DFT results

A (103) slab of Al1 Nb1 Ni1 (Imma) was studied in r2SCAN, where its workfunction equals 4.21 eV.

Within r2SCAN, Ag2 Au6 Ga1 (Immm) is found to have a reflectivity (450 nm) of 58 %, a reflectivity (550 nm) of 70 %, a reflectivity (633 nm) of 74 % and a reflectivity (650 nm) of 75 %.